As2 Ca1 La2 (#127) by r²SCAN+rVV10 → bare intraband plasma frequency ħω_p 1.67 eV, lowest of the three principal unscreened plasma energies 1.55 eV, ħω of the lowest plasmon 11.94 eV, fraction of incident sunlight absorbed by an opaque specimen 62 %, daylight transmittance of a 10 nm film 44 %, hyperbolic window width 0.00 eV